Simulation summary

Formula  Symmetry  Theory  Calculated band gap Eg [eV]
Sr₃SbAs₂  P6̄2m  HSE06  0.4